Calculated properties

Formula & Space group & Theory & Volume of the conventional unit cell (12 atoms) [Å³] \\
\hline
Ni2Pt3Fe & Cmmm & r2SCAN & 160.6 \\